formula  space group  theory  mass density [g/cc]  atomization energy per atom [eV atom⁻¹]
Na2CoCrO4  Imma  DFT (r2SCAN)  4.81  4.60